Q: What does DFT-r2SCAN give for tetragonal Al2IrRhNi2Ti2 in P-4m2?
A: The NN Ni–Al separation is 2.59 angstrom, the NN Rh–Al separation is 2.59 angstrom, the NN Ti–Ni separation is 2.59 angstrom and the NN Ti–Ir separation is 2.60 angstrom.

Q: What does r²SCAN+rVV10 give for triclinic C22H24CuN6O10 in P-1?
A: The NN Cu–O separation is 1.96 angstrom.

Q: What does DFT-r2SCAN give for Ni16Sc6Si7 G-phase?
A: The NN Ni–Si separation is 2.32 angstrom and the NN Sc–Ni separation is 2.71 angstrom.

Task: estimate the r²SCAN+rVV10 result for tetragonal TiRb2IBr5 in I4mm.
Answer: NN Ti–Br separation 2.50 angstrom, NN Ti–I separation 2.79 angstrom and NN Rb–I separation 3.72 angstrom

Q: What does r²SCAN+rVV10 give for monoclinic PdTeSe4 in C2/m?
A: The NN Pd–Se separation is 2.54 angstrom and the NN Te–Se separation is 2.79 angstrom.

Task: estimate the r²SCAN+U result for triclinic Cu4MgGa2Al2O20As4 in P1.
Answer: NN As–O separation 1.67 angstrom, NN Al–O separation 1.73 angstrom, NN Ga–O separation 1.79 angstrom, NN Cu–O separation 1.91 angstrom and NN Mg–O separation 2.01 angstrom

Q: What does r²SCAN+rVV10 give for hexagonal P4O10?
A: The NN P–O separation is 1.44 angstrom.

Q: What does DFT-r2SCAN give for tetragonal InPt3Sr2Si4 in P-4m2?
A: The NN Pt–Si separation is 2.43 angstrom, the NN In–Si separation is 2.66 angstrom and the NN Sr–Si separation is 3.24 angstrom.

Q: What does r²SCAN+U give for Ca2MnInO5 in P21?
A: The NN Mn–O separation is 1.89 angstrom, the NN In–O separation is 2.12 angstrom and the NN Ca–O separation is 2.27 angstrom.

Q: What does DFT-r2SCAN give for tetragonal PuBa2SbO6 in I4/m?
A: The NN Sb–O separation is 2.00 angstrom, the NN Pu–O separation is 2.31 angstrom and the NN Ba–O separation is 2.83 angstrom.

Task: estimate the DFT-r2SCAN result for monoclinic Ti2Bi2O7 in C2/m.
Answer: NN Ti–O separation 1.79 angstrom and NN Bi–O separation 2.23 angstrom

Task: estimate the DFT-r2SCAN result for tetragonal In2Pt2Ba in P4/nmm.
Answer: NN Pt–In separation 2.71 angstrom and NN Ba–Pt separation 3.48 angstrom

Q: What does DFT-r2SCAN give for tetragonal Ag3Ti2 in P4/nmm?
A: The NN Ti–Ag separation is 2.79 angstrom.

Q: What does DFT-r2SCAN give for Ca2Mg3Cu4 in C2/m?
A: The Cu–Cu nearest-neighbor distance is 2.37 angstrom, the NN Mg–Cu separation is 2.64 angstrom and the NN Ca–Cu separation is 2.88 angstrom.

Task: estimate the DFT-r2SCAN result for orthorhombic Zn2Rh3MgY3 in Amm2.
Answer: NN Rh–Zn separation 2.61 angstrom, NN Mg–Rh separation 2.65 angstrom and NN Y–Rh separation 2.76 angstrom

Q: What does DFT-r2SCAN give for hexagonal FeZr3Sc3Te2 in P-62m?
A: The NN Zr–Fe separation is 2.63 angstrom and the NN Sc–Te separation is 3.03 angstrom.

Task: estimate the DFT-r2SCAN result for tetragonal CuRuHf2 in P4/mmm.
Answer: NN Hf–Ru separation 2.79 angstrom and NN Hf–Cu separation 2.80 angstrom

Task: estimate the r²SCAN+rVV10 result for triclinic C6H4BF3N2Se in P-1.
Answer: NN C–H separation 1.08 angstrom, NN C–N separation 1.33 angstrom, NN B–F separation 1.38 angstrom and NN N–Se separation 1.77 angstrom

Q: What does r²SCAN+rVV10 give for Na3CeAc2Se6 in C2/m?
A: The NN Ce–Se separation is 3.00 angstrom, the NN Na–Se separation is 3.03 angstrom and the NN Ac–Se separation is 3.08 angstrom.

Task: estimate the DFT-r2SCAN result for orthorhombic Pt6NiMn2 in Fmmm.
Answer: NN Mn–Pt separation 2.65 angstrom and NN Ni–Pt separation 2.67 angstrom

Task: estimate the r²SCAN+rVV10 result for triclinic Bi2TlCl7 in P-1.
Answer: NN Bi–Cl separation 2.57 angstrom and NN Tl–Cl separation 3.24 angstrom

Task: estimate the r²SCAN+rVV10 result for monoclinic SmLaNI2Br in C2/m.
Answer: NN Sm–N separation 2.30 angstrom, NN La–N separation 2.47 angstrom, NN Sm–Br separation 2.96 angstrom, NN Sm–I separation 3.17 angstrom and NN La–I separation 3.27 angstrom

Q: What does DFT-r2SCAN give for tetragonal Rh2RuScB in P4/mmm?
A: The NN Rh–B separation is 2.04 angstrom, the NN Ru–B separation is 2.06 angstrom and the NN Sc–Ru separation is 2.88 angstrom.

Task: estimate the r²SCAN+rVV10 result for monoclinic SnPaBr6 in C2/m.
Answer: NN Pa–Br separation 2.79 angstrom and NN Sn–Br separation 2.95 angstrom